{"formula": "cubic LiCl(100) deposited on tetragonal ZrO2(001)", "xc": "r²SCAN+rVV10", "ideal work of separation [J m⁻²]": 1.10, "shortest interfacial contact distance [angstrom]": 1.89, "dipole potential step across the interface [eV]": -0.818}
{"formula": "cubic PdCu3(111) deposited on α-Cr2O3(0001)", "xc": "r²SCAN+rVV10", "remark": "this method failed a lab check: work of separation", "ideal work of separation [J m⁻²]": 1.40}
{"formula": "fcc Ag(100) deposited on tetragonal Sr2TiO4(001), fit 2", "xc": "r²SCAN+rVV10", "remark": "this method failed a lab check: work of separation", "ideal work of separation [J m⁻²]": 0.838}
{"formula": "P63/mmc MoTe2(0001) on P4/nmm LiOH(001)", "xc": "r²SCAN+rVV10", "ideal work of separation [J m⁻²]": 0.221, "shortest interfacial contact distance [angstrom]": 2.62, "dipole potential step across the interface [eV]": 0.275}
{"formula": "Fm-3m Al(110) on R-3 Ba2BiSbO6(10-14), fit 2", "xc": "r²SCAN+rVV10", "remark": "this method failed a lab check: work of separation", "ideal work of separation [J m⁻²]": 1.92}
{"formula": "A-type sesquioxide-type La2O3(0001) with a Bi(0001) overlayer", "xc": "r²SCAN+rVV10", "remark": "this method failed a lab check: a work of adhesion's change between two substrates", "ideal work of separation [J m⁻²]": 0.33, "work of adhesion Wad (at most 2γ_metal) [J m⁻²]": 0.33, "Young contact angle θY [°]": 87}
{"formula": "γ′-Cu3Al(100) deposited on cubic InSb(110)", "xc": "r²SCAN+rVV10", "remark": "this method failed a lab check: work of separation", "ideal work of separation [J m⁻²]": 1.28}
{"formula": "Td-TaIrTe4(001) deposited on tetragonal CuInSe2(101)", "xc": "r²SCAN+rVV10", "remark": "this method failed a lab check: work of separation", "ideal work of separation [J m⁻²]": 0.27}
{"formula": "tetragonal Ta2Se(001) deposited on tetragonal Mo5Si3(100)", "xc": "r²SCAN+rVV10", "ideal work of separation [J m⁻²]": 1.63, "shortest interfacial contact distance [angstrom]": 2.53, "interfacial contact potential [eV]": -0.491}
{"formula": "R-3m RbSmO2(10-14) on Fd-3m La2Zr2O7(110)", "xc": "r²SCAN+rVV10", "ideal work of separation [J m⁻²]": 1.06, "shortest interfacial contact distance [angstrom]": 2.02, "dipole potential step across the interface [eV]": -0.899}
{"formula": "cubic TiW(100) [bcc (100)] deposited on trigonal CdAs2O6(10-12)", "xc": "r²SCAN+rVV10", "remark": "this method failed a lab check: work of separation", "ideal work of separation [J m⁻²]": 4.08}
{"formula": "Ibam SiSe2(110) on I-42d AgAlS2(101)", "xc": "r²SCAN+rVV10", "ideal work of separation [J m⁻²]": 0.23, "shortest interfacial contact distance [angstrom]": 2.73, "dipole potential step across the interface [eV]": -0.77}
{"formula": "fcc Pt(100) deposited on orthorhombic PtGe(101)", "xc": "r²SCAN+rVV10", "ideal work of separation [J m⁻²]": 3.74, "shortest interfacial contact distance [angstrom]": 2.39, "interfacial contact potential [eV]": 0.759}
{"formula": "cubic CdS(110) deposited on cubic BaSnO3(110)", "xc": "r²SCAN+rVV10", "ideal work of separation [J m⁻²]": 1.32, "shortest interfacial contact distance [angstrom]": 2.48, "dipole potential step across the interface [eV]": 0.386}
{"formula": "tetragonal HgCdTe2(001) [zincblende (100)] deposited on monoclinic Y2SiO5(10-1)", "xc": "r²SCAN+rVV10", "ideal work of separation [J m⁻²]": 0.43, "shortest interfacial contact distance [angstrom]": 2.53, "dipole potential step across the interface [eV]": -0.58}
{"formula": "Fm-3m Au(110) on I-43d Bi4Si3O12(110)", "xc": "r²SCAN+rVV10", "remark": "this method failed a lab check: work of separation", "ideal work of separation [J m⁻²]": 0.701}
{"formula": "bcc Ta(100) deposited on α-Bi2Ti4O11(100)", "xc": "r²SCAN+rVV10", "remark": "this method failed a lab check: work of separation", "ideal work of separation [J m⁻²]": 2.90}
{"formula": "Pnma SnS(100) on P63/mmc SrIn2P2(0001), fit 2", "xc": "r²SCAN+rVV10", "ideal work of separation [J m⁻²]": 0.755, "shortest interfacial contact distance [angstrom]": 2.54, "dipole potential step across the interface [eV]": -0.575}
{"formula": "orthorhombic W2C(101) deposited on rhombohedral TlBiS2(0001)", "xc": "r²SCAN+rVV10", "remark": "this method failed a lab check: work of separation", "ideal work of separation [J m⁻²]": 1.95}
{"formula": "cubic GaAs(110) deposited on tetragonal AlInP2(100) [zincblende (110)]", "xc": "r²SCAN+rVV10", "ideal work of separation [J m⁻²]": 1.96, "shortest interfacial contact distance [angstrom]": 2.36, "dipole potential step across the interface [eV]": -0.0608}
{"formula": "scheelite-type CaMoO4(001) with a Sc(0001) overlayer", "xc": "r²SCAN+rVV10", "remark": "the interface didn't stay intact; this method failed its lab check", "ideal work of separation [J m⁻²]": 3.43, "work of adhesion Wad (at most 2γ_metal) [J m⁻²]": 3.00, "Young contact angle θY [°]": 0}
{"formula": "tetragonal Ta2Ni(110) deposited on hexagonal CaAgP(10-10)", "xc": "r²SCAN+rVV10", "remark": "this method failed a lab check: work of separation", "ideal work of separation [J m⁻²]": 3.27}
{"formula": "trigonal CaMg2Bi2(0001) deposited on cubic InP(110)", "xc": "r²SCAN+rVV10", "ideal work of separation [J m⁻²]": 0.855, "shortest interfacial contact distance [angstrom]": 2.49, "dipole potential step across the interface [eV]": -0.974}
{"formula": "1:2 ordered perovskite Ba3MgNb2O9(11-20) deposited on cubic SiGe(110)", "xc": "r²SCAN+rVV10", "ideal work of separation [J m⁻²]": 1.44, "shortest interfacial contact distance [angstrom]": 1.71, "dipole potential step across the interface [eV]": -1.87}